DFT results

In experiments on PbWO4 (I41/a), the band gap is 3.9 eV (scheelite). With HSE06, we obtain for scheelite-type PbWO4 [I41/a] a theoretical band gap of 4.4 eV. With r²SCAN, we obtain for Cu₂Pt₉Ni [P4/mmm, no. 123] a volume of 14 Å³ per atom. With r²SCAN, we obtain for tricopper silicide [Pm3̄n, no. 223] an elastic constant (C11) of 317 GPa, an elastic constant (C12) of 87.1 GPa and an elastic constant (C44) of 14.0 GPa. Calculations on PbRb₄P₂Se₈(001) surface [Ibam, no. 72] with r2SCAN+rVV10 yield a surface energy of 0.3 J/m². With r²SCAN, we obtain for Ir₂Dy₇Te₂ [Imm2, no. 44] a reflectance (450 nm) of 36 %, a reflectance (550 nm) of 40 %, a reflectance (633 nm) of 45 % and a reflectance (650 nm) of 46 %. With PBEsol, we obtain for Al₂YScN₄ [P2/m, no. 10] an energy of formation of -1.5 eV per atom. With r2SCAN+U, we obtain for MoSn₂KF₈ [P1̄, no. 2] a field gradient Vzz (K) of 2.99 ×10²¹ V/m², a field gradient's asymmetry (K) of 0.41, a quadrupole coupling size (K) of 4.36 MHz, a highest NQR line (K) of 2.24 MHz, a field gradient Vzz (Sn) of -21.2 ×10²¹ V/m² and a field gradient's asymmetry (Sn) of 0.18. With r²SCAN, we obtain for rhodium sulphate [R3̄, no. 148] an electron mass (in the ab plane) of 5.6 m_e and an electron mass (along c) of 6.0 m_e. With r²SCAN, we obtain for CuRhFe₂ [P4/mmm, no. 123] a permittivity at 633 nm (ε1) of -10 and a permittivity at 633 nm (ε2) of 26. Calculations on TaGaF₆ [Fm3̄m, no. 225] with r²SCAN yield a field gradient Vzz (Ga) of 0.00 ×10²¹ V/m², a field gradient Vzz (Ta) of 0.00 ×10²¹ V/m², a field gradient Vzz (F) of 5.08 ×10²¹ V/m² and a field gradient's asymmetry (F) of 0.00. Calculations on Pd5Cu2Ag [I4/mmm] with r²SCAN yield an electrons per atom (filled shells, Pd 4d) of 9.4, a band centre from the Fermi level (filled shells, Pd 4d) of -2.49 eV, an electrons per atom (filled shells, Cu 3d) of 9.8, a band centre from the Fermi level (filled shells, Cu 3d) of -2.06 eV, an electrons per atom (filled shells, Ag 4d) of 9.8 and a band centre from the Fermi level (filled shells, Ag 4d) of -4.48 eV. Calculations on CrCo₃S₄ [P4̄3m, no. 215] with r²SCAN yield a density of 4.07 g/cm³. Calculations on Ni substituting for Co in Ba2CoSi2O7 [P-421m] (1 in 4) with PBEsol (remark: doubtful: the run may have ended in a false, metastable or unconverged electronic or spin state) yield a theoretical widest gap near the Fermi level of 0.588 eV and a theoretical gap between filled and empty levels of 0.000 eV. Calculations on PtRuCa₂N [P4/mmm, no. 123] with r²SCAN yield a quadrupole coupling size (Ru) of 203 MHz, a highest NQR line (Ru) of 60.9 MHz, a field gradient Vzz (N) of -4.46 ×10²¹ V/m², a field gradient's asymmetry (N) of 0.00, a quadrupole coupling size (N) of 2.21 MHz and a highest NQR line (N) of 1.65 MHz. Calculations on Ca solute in Cu at 550 K with r²SCAN yield a free energy of segregation to grain boundaries of -1.345 eV, a segregation energy at the deepest site of -1.507 eV and a volume added per dissolved atom of 14.247 Å³. Calculations on HoLiO₂ [P2₁/c, no. 14] (300 K) with r²SCAN yield a frequency below which heat is carried in 100 nm grains (50%) of 72 cm-1 and a frequency below which heat is carried in 100 nm grains (90%) of 284 cm-1.